Formula	Method	Remark	Result
interface between NiSi0.5Ge0.5(010) and Si0.5Ge0.5(001)	HSE06	an idealized interface; the same calculation in r2SCAN failed its lab check	electron Schottky barrier height 0.73 eV; valence-band Schottky barrier 0.19 eV
zircon-type HfSiO4(100) covered by hexagonal V2AlC(10-10)	r2SCAN+rVV10 with HSE06 band edges	this method failed a lab check: a barrier's change between two metals on one substrate	Schottky barrier Φ_n 2.03 eV; Schottky barrier Φ_p 5.26 eV
In(101) coating on CaMoO4(112) (scheelite type)	r2SCAN+rVV10 with HSE06 band edges	-	Schottky barrier Φ_n 0.54 eV
P-6m2 ZrTe(10-11) on F-43m SiC(110)	r2SCAN+rVV10 with HSE06 band edges	this method failed a lab check: a barrier's change between two metals on one substrate	Schottky barrier Φ_n 0.694 eV; Schottky barrier Φ_p 1.53 eV
P4/mmm TiAlN2(001) [rock salt (100)] on P212121 GeF2(011)	r2SCAN+rVV10 with HSE06 band edges	this method failed a lab check: a barrier's change between two metals on one substrate	Schottky barrier Φ_n 1.19 eV; Schottky barrier Φ_p 3.96 eV
orthorhombic Y3TaO7(010) covered by C15 LuIr2(100)	r2SCAN+rVV10 with HSE06 band edges	this method failed a lab check: a barrier's change between two metals on one substrate	Schottky barrier Φ_n 0.62 eV; Schottky barrier Φ_p 4.44 eV
tetragonal GeO2(100) covered by tetragonal ZrSiS(001)	r2SCAN+rVV10 with HSE06 band edges	this method failed a lab check: a barrier's change between two metals on one substrate	Schottky barrier Φ_n -0.02 eV; Schottky barrier Φ_p 3.77 eV
Au(111) on WO3(010) (monoclinic tungsten trioxide structure)	r2SCAN+rVV10 with HSE06 band edges	-	Schottky barrier Φ_n 0.28 eV
rock-salt HoN(100) covered by orthorhombic NiGe(001)	r2SCAN+rVV10 with HSE06 band edges	this method failed a lab check: a barrier's change between two metals on one substrate; 4f levels left out	Schottky barrier Φ_n -0.30 eV; Schottky barrier Φ_p 1.13 eV
Ru2Si/Si(001) Schottky junction, with segregated Hf	r2SCAN with HSE06 band edges	this method failed its lab check	Schottky barrier Φ_n 0.49 eV; Schottky barrier Φ_p 0.63 eV
Cu(001) coating on C(001) (diamond structure)	r2SCAN+rVV10 with HSE06 band edges	-	Schottky barrier Φ_n 4.41 eV
monoclinic Lu2SiO5(11-1) covered by fcc Pt(110)	r2SCAN+rVV10 with HSE06 band edges	this method failed a lab check: a barrier's change between two metals on one substrate	Schottky barrier Φ_n 3.39 eV; Schottky barrier Φ_p 3.13 eV
PtSi/Si(001) Schottky junction, with segregated F	r2SCAN with HSE06 band edges	this method failed its lab check	Schottky barrier Φ_n 0.72 eV; Schottky barrier Φ_p 0.40 eV
Ta(110) on BeO(11−20) (wurtzite structure)	r2SCAN+rVV10 with HSE06 band edges	-	Schottky barrier Φ_n 4.63 eV
Sc3RuC4/AlP(001) Schottky junction	r2SCAN with HSE06 band edges	this method failed its lab check	Schottky barrier Φ_n 0.30 eV; Schottky barrier Φ_p 1.96 eV
cubic Li2Te(111) covered by monoclinic Ta2Se3(10-1)	r2SCAN+rVV10 with HSE06 band edges	this method failed a lab check: a barrier's change between two metals on one substrate	Schottky barrier Φ_n 2.55 eV; Schottky barrier Φ_p 0.365 eV
zinc-blende AlSb(111)A covered by CaCu5-type ThIr5(0001), coincidence cell 2	r2SCAN+rVV10 with HSE06 band edges	this method failed a lab check: a barrier's change between two metals on one substrate	Schottky barrier Φ_n 0.748 eV; Schottky barrier Φ_p 0.806 eV
half-Heusler NdPdBi(110) covered by cubic V3Si(110)	r2SCAN+rVV10 with HSE06 band edges	this method failed a lab check: a barrier's change between two metals on one substrate; 4f levels left out	Schottky barrier Φ_n 0.210 eV; Schottky barrier Φ_p 0.00331 eV
cubic SrO(100) covered by tetragonal Hf3Si2(100)	r2SCAN+rVV10 with HSE06 band edges	this method failed a lab check: a barrier's change between two metals on one substrate	Schottky barrier Φ_n 1.10 eV; Schottky barrier Φ_p 3.67 eV
NiGa/AlAs(001) Schottky junction	r2SCAN with HSE06 band edges	this method failed a lab check: a barrier's change between two contacts on one III–V crystal; this method failed a lab check: a barrier's change between two nitrides or other such compounds on Si or Ge	Schottky barrier Φ_n 0.94 eV; Schottky barrier Φ_p 1.05 eV
monolayer α-In2Se3 (octahedral In down) supported on Cu(111)	r2SCAN+rVV10 with HSE06 band edges	this method failed a lab check: a barrier's change between two contacts, against spectra	Schottky barrier Φ_n -0.468 eV; Schottky barrier Φ_p 2.01 eV
chalcopyrite AgGaTe2(101) covered by cubic Ca(110)	r2SCAN+rVV10 with HSE06 band edges	this method failed a lab check: a barrier's change between two metals on one substrate	Schottky barrier Φ_n 0.11 eV; Schottky barrier Φ_p 0.95 eV
Bi/AlSb(001) Schottky junction	r2SCAN with HSE06 band edges	this method failed a lab check: a barrier's change between two contacts on one III–V crystal; this method failed a lab check: a barrier's change between two nitrides or other such compounds on Si or Ge	Schottky barrier Φ_n 0.94 eV; Schottky barrier Φ_p 0.63 eV
ScNi5/Si(001) Schottky junction	r2SCAN with HSE06 band edges	this method failed its lab check	Schottky barrier Φ_n 0.27 eV; Schottky barrier Φ_p 0.85 eV